Calculated properties

a-FeB (atomic ratio Fe:B = 67:33) | r²SCAN (remark: a learned potential made the glass) | density 7.070 g/cm³ | mean coordination 11.805 | mean bond length 2.386 Å | formation energy -0.030 eV/atom
InGe3N3 in P2_1/m | r²SCAN | density 5.67 g/cm³ | energy above competing phases 70 meV/atom | cohesive energy 4.11 eV/atom | states at Fermi level 0.09 per eV per atom
MgWAg2 in Fm-3m | r²SCAN | density 10.13 g/cm³ | energy above competing phases 842 meV/atom | cohesive energy 3.13 eV/atom | states at Fermi level 0.71 per eV per atom
CaCo3B2 in P6/mmm | r²SCAN | density 6.25 g/cm³ | energy above competing phases 75 meV/atom | cohesive energy 4.99 eV/atom | states at Fermi level 0.27 per eV per atom
BaCrF6 in C2/m | r2SCAN+U | density 4.53 g/cm³
ReRu2Ir5 in P4/mmm | r²SCAN | density 19.92 g/cm³ | energy above competing phases 59 meV/atom | cohesive energy 7.04 eV/atom | states at Fermi level 1.00 per eV per atom
amorphous Si77Zr23 oxide | r2SCAN+rVV10 (remark: a learned potential made the glass) | density 2.89 g/cm³
Sc4FeAu in C2/c | r²SCAN | density 5.82 g/cm³
Ta8Mo4AsSe23 in P1 | r2SCAN+rVV10 | density 7.97 g/cm³ | energy above competing phases 27 meV/atom | cohesive energy 5.17 eV/atom | states at Fermi level 0.24 per eV per atom
Na3HoSi2O7 in P63/m | r²SCAN | density 3.83 g/cm³
Hf6CN2 in P-31m | r²SCAN | density 13.00 g/cm³ | states at Fermi level 0.70 per eV per atom
RuIr2ZnGa2SnGe in Pnn2 | r²SCAN | density 11.62 g/cm³ | energy above competing phases 68 meV/atom | cohesive energy 4.68 eV/atom